DFT results

r²SCAN gives BaRu2Ga9 (P6/mmm) a n(Ba 5p) per atom summed over filled states of 5.9, an occupied Ba 5p band centre relative to EF of -13.83 eV, a n(Ru 4d) per atom summed over filled states of 7.5, an occupied Ru 4d band centre relative to EF of -2.57 eV, a n(Ga 4s) per atom summed over filled states of 1.1 and an occupied Ga 4s band centre relative to EF of -6.08 eV.
r²SCAN gives cobalt aluminum germanide (Co3Al2Ge2) (Immm) (+1% biaxial strain in the (100) plane) a calculated bandgap of 0.00 eV.
HSE06+D3(BJ) predicts that tetragonal bismuth oxybromide has a calculated bandgap of 3.02 eV. In experiments on BiOBr (P4/nmm), the optical gap is 2.72 eV (powder, Kubelka-Munk plot, indirect (exponent 1/2), UV-vis diffuse reflectance).
r²SCAN+rVV10 gives barium platinum arsenide (Ba2PtAs2) (C2/m) an interband contribution to ε2 at 0.5 eV of 14, an interband contribution to ε2 at 0.75 eV of 12, an interband contribution to ε2 at 1 eV of 8.9, an interband contribution to ε2 at 1.25 eV of 9.2, an interband contribution to ε2 at 1.5 eV of 14 and an interband contribution to ε2 at 2 eV of 10.
r²SCAN predicts that intermetallic Mn3Ir (I4/mmm) (+2.4% biaxial strain in the (001) plane) (remark: doubtful) has a total magnetic moment per atom of 0.76 Bohr magnetons per atom.
r²SCAN+rVV10 gives wurtzite beryllium selenide a formation energy from the elements of -0.94 eV/atom.
r²SCAN+rVV10 predicts that melt-quenched amorphous Ta12.4Ga8.5Ti7.2Si4.6O67.3 (remark: a learned potential made the glass) has a constant-volume specific heat (harmonic approximation, 100 K) of 0.166 J g⁻¹ K⁻¹, a constant-volume specific heat (harmonic approximation, 150 K) of 0.249 J g⁻¹ K⁻¹, a constant-volume specific heat (harmonic approximation, 200 K) of 0.315 J g⁻¹ K⁻¹, a constant-volume specific heat (harmonic approximation, 250 K) of 0.365 J g⁻¹ K⁻¹, a constant-volume specific heat (harmonic approximation, 300 K) of 0.404 J g⁻¹ K⁻¹ and a constant-volume specific heat (harmonic approximation, 400 K) of 0.457 J g⁻¹ K⁻¹.
r²SCAN gives silver scandium neptunium sulfide (Ag2Sc2NpS6) (C2/m) an absolute local spin moment on Np including SOC of 2.76 μ_B.